r²SCAN+rVV10 run on LiMg(CN2)(N3) (P2/m) finished: E_form = -0.47 eV per atom